First-principles data

MgGeN2 (R3m) | PET-OMat-S (machine-learned potential) | lowest zone-center optical phonon frequency (negative if imaginary) 145.6 cm-1 | average lattice thermal conductivity at 300 K 43.55 W m⁻¹ K⁻¹ | in-plane (⊥ c) lattice thermal conductivity at 300 K 47.17 W m⁻¹ K⁻¹ | c-axis lattice thermal conductivity at 300 K 36.30 W m⁻¹ K⁻¹ | isotropic average of the lattice thermal conductivity tensor at 300 K in the absence of isotopic disorder 48.75 W m⁻¹ K⁻¹
I-42d CuBS2(101) on I41/a BaMoO4(101) | r2SCAN+rVV10 | separation work 0.88 J/m2 | smallest cross-interface atomic separation 1.88 Å | interface dipole potential step ΔV 1.75 eV
monoclinic CsCrH2F6 (C2/c, monoclinic) | r2SCAN+U+rVV10 | magnetization M 0.3 μ_B/atom
tetragonal MnO2(110)/orthorhombic PtGeSe(010) stack | r2SCAN+rVV10 | separation work 1.38 J/m2 | smallest cross-interface atomic separation 2.40 Å | interface dipole potential step ΔV 1.42 eV
monoclinic Ba4Si4C3 (P2_1, monoclinic) | r2SCAN | calculated density 4.03 g/cm3 | signed distance to the hull of all other phases (positive above) 157 meV atom⁻¹ | E_coh 4.76 eV/atom
monoclinic Hg3ZrS2Cl6 (P2_1/c, monoclinic) | r2SCAN+rVV10 | rms vibrational amplitude of S in the a direction at 298 K 0.149 Å | √⟨u_b²⟩ of S at 298 K 0.133 Å | root-mean-square displacement of sulfur along the c axis at 298 K 0.137 Å | rms vibrational amplitude of Cl in the a direction at 298 K 0.163 Å | √⟨u_b²⟩ of Cl at 298 K 0.173 Å | root-mean-square displacement of chlorine along the c axis at 298 K 0.160 Å
orthorhombic Zn4In (Cmcm, orthorhombic) | r2SCAN | Zn 3d electron count per atom (filled states) 10 | zinc 3d band centre (filled states only, Fermi level at zero) -7.83 eV | In 5s electron count per atom (filled states) 1.5 | indium 5s band centre (filled states only, Fermi level at zero) -5.63 eV | In 5p electron count per atom (filled states) 2.9 | indium 5p band centre (filled states only, Fermi level at zero) -3.98 eV
orthorhombic Ti2Rh3Pd3 (Pmmm, orthorhombic) | r2SCAN | titanium 3d density of states at the Fermi energy per eV per titanium atom 0.42 | rhodium 4d density of states at the Fermi energy per eV per rhodium atom 1.22 | palladium 4d density of states at the Fermi energy per eV per palladium atom 0.69
orthorhombic YTi2N2 (Immm, orthorhombic) | r2SCAN | magnetization M 0.0 μ_B/atom
monoclinic C16H14Cu2I2N4S2 (P2_1/c, monoclinic) | r2SCAN+rVV10 | energy above the convex hull 251 meV atom⁻¹ | E_coh 4.81 eV/atom | calculated density 2.54 g/cm3 | formation enthalpy with spin-orbit coupling 0.001 eV/atom
monoclinic SnSiSe3 (P2_1/c, monoclinic), Si_Se defect, atomic position 4e: 0.51, 0.72, 0.81 | HSE06 (remark: further charges may be stable) | charge-state transition level (2+/+) referenced to the VBM 0.04 eV | charge-state transition level (2+/+) under the CBM 2.17 eV | charge-state transition level (+/0) referenced to the VBM 0.28 eV | charge-state transition level (+/0) under the CBM 1.93 eV | charge-state transition level (0/2-) referenced to the VBM 1.13 eV | charge-state transition level (0/2-) under the CBM 1.08 eV
(110)-oriented orthorhombic WPd4Au surface (Pmmm, orthorhombic), d_slab = 4.5 Å | HSE06 | WF 5.0 eV
monoclinic Rb2UCl6 (P2_1/c, monoclinic) | r2SCAN+U | mean Bader charge on rubidium atoms 0.89 e | mean Bader charge on uranium atoms 2.42 e | mean Bader charge on chlorine atoms -0.70 e
tetragonal LaPdCuGe2 (I-4m2, tetragonal) | r2SCAN | mean Bader charge on lanthanum atoms 1.57 e | mean Bader charge on palladium atoms -0.68 e | mean Bader charge on copper atoms -0.10 e | mean Bader charge on germanium atoms -0.40 e
cubic TiVWAl (F-43m, cubic) | r2SCAN | mean Bader charge on titanium atoms 1.12 e | mean Bader charge on vanadium atoms 0.53 e | mean Bader charge on tungsten atoms -1.70 e | mean Bader charge on aluminum atoms 0.05 e
monoclinic K2SrPuO4 (P2/m, monoclinic) | r2SCAN shifted to the HSE06 gap | direct optical absorption onset E_onset at 1 μm⁻¹ 3.49 eV | calculated offset of the absorption onset above the band gap 0.13 eV | direct optical absorption onset E_onset at 10 μm⁻¹ 5.25 eV | direct-transition absorption coefficient α(589 nm) 0.00 per μm | maximum theoretical PV efficiency for a 0.5-micrometer-thick absorber (direct absorption only) 1.1 %
tetragonal NbV2Ga (P4/mmm, tetragonal) | r2SCAN + SOC | magnetocrystalline anisotropy constant -0.23 MJ/m³ | magnetocrystalline energy -0.044 meV per magnetic atom
tetragonal HfNb2N (P4/nmm, tetragonal), under biaxial strain of +3% in the (001) plane | HSE06 (remark: doubtful: the average over energy may be far from the value at the Fermi level itself, and can even change the other way) | DOS near EF (about ±0.2 eV) 0.548 states/eV per atom
Pr5B2C5 (P4/ncc), (001) surface, ending in Pr4C over 4 C | r2SCAN | γ_surf 1.2 J/m2
NpCo2Ge2 (I4/mmm) | PBEsol | lowest zone-center optical phonon frequency (negative if imaginary) 112.1 cm-1
Ti3VN5 (Cm) | r2SCAN | calculated band-gap energy 0.0 eV
trigonal Ba2FeNbO6 (P-3m1, trigonal) | r2SCAN+U | energy above the convex hull 22 meV atom⁻¹ | calculated density 6.23 g/cm3
alpha-quartz SiO2 (P3_221, trigonal), C_Si-H_i associate | r2SCAN | pairing energy (positive = bound) for C_Si (q = 0) + H_i (q = +1) → (C_Si–H_i) (q = +1) 1.28 eV | pairing energy (positive = bound) for C_Si (q = 0) + H_i (q = -1) → (C_Si–H_i) (q = -1) 1.58 eV
rhombohedral Sc4Rh2PtIn (R-3m, rhombohedral) | r2SCAN | scandium 3d density of states at the Fermi energy per eV per scandium atom 0.42 | rhodium 4d density of states at the Fermi energy per eV per rhodium atom 0.63 | platinum 5d density of states at the Fermi energy per eV per platinum atom 0.28 | indium 5s density of states at the Fermi energy per eV per indium atom 0.070 | indium 5p density of states at the Fermi energy per eV per indium atom 0.53
tetragonal KAgSe (P4/nmm, tetragonal), conduction electrons | HSE06 + SOC | thermoelectric power at 900 K and a carrier density of 1e+18 cm⁻³ -436 uV/K | thermoelectric power at 900 K and a carrier density of 1e+19 cm⁻³ -245 uV/K | thermoelectric power at 900 K and a carrier density of 1e+20 cm⁻³ -92 uV/K
tetragonal PdHg(101)/orthorhombic P2O5(100) stack | r2SCAN+rVV10 | smallest cross-interface atomic separation 2.49 Å | interface dipole potential step ΔV 0.193 eV
tetragonal YSc2InN4 (P4mm, tetragonal), under biaxial strain of +1.5% in the (001) plane | r2SCAN | unit-cell parameter a 3.344 Å | c-axis lattice parameter 9.229 Å | calculated density 5.628 g/cm3 | mean nearest-neighbour distance 2.234 Å | shortest In–X distance (X in the first shell) 2.283 Å | maximum distance from In to its first-shell neighbors 2.496 Å
monoclinic C13H5F5O2 (P2_1, monoclinic) | r2SCAN+rVV10 | ∂Eg/∂p -69.3 meV/GPa | calculated band gap volume deformation potential 0.89 eV | calculated direct band gap deformation potential ∂Eg,dir/∂ln V 0.89 eV | incompressibility K 12.8 GPa
orthorhombic Ga3PAsSb (Imm2, orthorhombic), at the lattice parameters of Al3PAsSb | HSE06 | calculated min. direct gap 1.004 eV
trigonal GaSiS3 (P-31m, trigonal) | r2SCAN + SOC | undoped electrical conductivity over relaxation time along the a axis at 900 K 0.00066 ×10¹⁸ per Ω m s | undoped electrical conductivity over relaxation time along the c axis at 900 K 0.00066 ×10¹⁸ per Ω m s
cubic ordered Mg0.125Zn0.875Se (F-43m, cubic), Se 3d, reference: 2H-NbSe2, in space group 194 | r2SCAN | core-level-to-VBM binding energy difference 53.32 eV | XPS chemical shift 0.22 eV | initial-state term of the binding energy shift ΔEB -0.63 eV | relaxation contribution to the binding energy shift 0.84 eV
Ba2LaPt4Sn3 (P-4m2) | r2SCAN | plasma frequency ωp 3.12 eV | root-mean-square Fermi velocity 4.45 ×10⁵ m/s | bulk resistivity × electron mean free path 24.5 ×10⁻¹⁶ Ω m² | min. plasma freq. 2.06 eV | maximum Drude plasma frequency 3.53 eV | ρλ along the most favorable axis 19.0 ×10⁻¹⁶ Ω m²